First-principles data

Calculations on Nb7As4 in C2/m with PBEsol yield a λ<sub>ep</sub> of 0.58, a proportion of the total e-ph coupling strength λ carried by the three lowest-lying branches of 11 %, a superconducting transition temperature of 2.6 K, a superconducting critical temperature T<sub>c</sub> (anisotropic calculation) of 2.7 K, a T<sub>c</sub>^McMillan of 2.8 K and an Allen–Dynes T<sub>c</sub> of 2.9 K.
With r2SCAN, we obtain for Al<sub>2</sub>LaSiZn in I4mm, No. 107 a λ<sub>ep</sub> of 0.54, a proportion of the total e-ph coupling strength λ carried by the three lowest-lying branches of 32 %, a superconducting transition temperature of 1.9 K, a superconducting critical temperature T<sub>c</sub> (anisotropic calculation) of 2.0 K, a T<sub>c</sub>^McMillan of 2.2 K and an Allen–Dynes T<sub>c</sub> of 2.2 K.
Calculations on L21 MgNi<sub>2</sub>Sb with PBEsol+SOC yield a λ<sub>ep</sub> of 0.54, a proportion of the total e-ph coupling strength λ carried by the three lowest-lying branches of 69 %, a superconducting transition temperature of 1.0 K, a superconducting critical temperature T<sub>c</sub> (anisotropic calculation) of 1.5 K, a T<sub>c</sub>^McMillan of 1.1 K and an Allen–Dynes T<sub>c</sub> of 1.2 K.
With r2SCAN, we obtain for B<sub>6</sub>Ni<sub>12</sub>Y in R-3m, No. 166 a λ<sub>ep</sub> of 0.26, a proportion of the total e-ph coupling strength λ carried by the three lowest-lying branches of 9 %, a superconducting transition temperature of 0.00 K, a superconducting critical temperature T<sub>c</sub> (anisotropic calculation) of 0.00 K, a phonon-enhanced Sommerfeld coefficient of 26 mJ/(K² mol of formula units) and a density of states at the Fermi level for both spins of 0.45 per eV per atom.
Calculations on FePt<sub>4</sub> in I4/m, No. 87 with PBEsol yield a minority-spin electron-phonon coupling constant λ of 0.64 and a transport e-ph coupling strength of minority-spin electrons of 0.67.
Calculations on As<sub>4</sub>Zr<sub>7</sub> in C2/m, No. 12 with PBEsol yield a λ<sub>ep</sub> of 0.45, a proportion of the total e-ph coupling strength λ carried by the three lowest-lying branches of 14 %, a superconducting transition temperature of 0.62 K, a superconducting critical temperature T<sub>c</sub> (anisotropic calculation) of 0.75 K, a T<sub>c</sub>^McMillan of 0.73 K and an Allen–Dynes T<sub>c</sub> of 0.74 K.
Calculations on Al<sub>2</sub>Rh<sub>3</sub>Ta in P4/mmm, No. 123 with PBEsol+SOC yield a λ<sub>ep</sub> of 0.27, a proportion of the total e-ph coupling strength λ carried by the three lowest-lying branches of 66 %, a superconducting transition temperature of 0.00 K, a superconducting critical temperature T<sub>c</sub> (anisotropic calculation) of 0.25 K, a phonon-enhanced Sommerfeld coefficient of 5.6 mJ/(K² mol of formula units) and a density of states at the Fermi level for both spins of 0.31 per eV per atom.
With PBEsol+SOC, we obtain for IrNiTiZn in I-4m2, No. 119 a λ<sub>ep</sub> of 0.22, a proportion of the total e-ph coupling strength λ carried by the three lowest-lying branches of 42 %, a superconducting transition temperature of 0.00 K, a superconducting critical temperature T<sub>c</sub> (anisotropic calculation) of 0.00 K, a phonon-enhanced Sommerfeld coefficient of 4.3 mJ/(K² mol of formula units) and a density of states at the Fermi level for both spins of 0.38 per eV per atom.
With r2SCAN, we obtain for Al<sub>3</sub>LuNi<sub>2</sub> in P6/mmm, No. 191 a λ<sub>ep</sub> of 0.24, a proportion of the total e-ph coupling strength λ carried by the three lowest-lying branches of 17 %, a superconducting transition temperature of 0.00 K, a superconducting critical temperature T<sub>c</sub> (anisotropic calculation) of 0.00 K, a phonon-enhanced Sommerfeld coefficient of 6.6 mJ/(K² mol of formula units) and a density of states at the Fermi level for both spins of 0.38 per eV per atom.
Calculations on Ho2NiSn6 in Cmmm with r2SCAN yield a λ<sub>ep</sub> of 0.31, a proportion of the total e-ph coupling strength λ carried by the three lowest-lying branches of 14 %, a superconducting T<sub>c</sub> without 4f moments of 0.00 K, a superconducting transition temperature from an anisotropic calculation without 4f moments of 0.00 K, a phonon-enhanced Sommerfeld coefficient of 8.6 mJ/(K² mol of formula units) and a density of states at the Fermi level for both spins of 0.31 per eV per atom.
Calculations on CuAl2-type NiTa<sub>2</sub> with r2SCAN yield a λ<sub>ep</sub> of 0.55, a proportion of the total e-ph coupling strength λ carried by the three lowest-lying branches of 32 %, a superconducting transition temperature of 1.6 K, a superconducting critical temperature T<sub>c</sub> (anisotropic calculation) of 1.8 K, a T<sub>c</sub>^McMillan of 1.8 K and an Allen–Dynes T<sub>c</sub> of 1.9 K. Measurements on it find a superconducting temperature of 0.9 K (C16).
With r2SCAN, we obtain for Sc3CuO in Cmcm a λ<sub>ep</sub> of 0.51, a proportion of the total e-ph coupling strength λ carried by the three lowest-lying branches of 23 %, a superconducting transition temperature of 1.6 K, a superconducting critical temperature T<sub>c</sub> (anisotropic calculation) of 1.9 K, a T<sub>c</sub>^McMillan of 1.9 K and an Allen–Dynes T<sub>c</sub> of 1.9 K.
Calculations on Cu<sub>2</sub>GaSr in R-3m, No. 166 with r2SCAN yield a λ<sub>ep</sub> of 0.45, a proportion of the total e-ph coupling strength λ carried by the three lowest-lying branches of 64 %, a superconducting transition temperature of 0.41 K, a superconducting critical temperature T<sub>c</sub> (anisotropic calculation) of 0.62 K, a T<sub>c</sub>^McMillan of 0.47 K and an Allen–Dynes T<sub>c</sub> of 0.47 K.
Calculations on GaGeHf<sub>4</sub> in I422, No. 97 with r2SCAN yield a λ<sub>ep</sub> of 0.34, a proportion of the total e-ph coupling strength λ carried by the three lowest-lying branches of 20 %, a superconducting transition temperature of 0.00 K, a superconducting critical temperature T<sub>c</sub> (anisotropic calculation) of 0.00 K, a phonon-enhanced Sommerfeld coefficient of 12 mJ/(K² mol of formula units) and a density of states at the Fermi level for both spins of 0.61 per eV per atom.